## LaFI₂ [No. 194]
r2SCAN+D3(BJ) results
volume of the unit cell: 250.0 Å³
number of atoms in the cell: 8

## L12 AuTi₃
DFT-PBEsol results
volume of the unit cell: 64.90 Å³
number of formula units Z: 1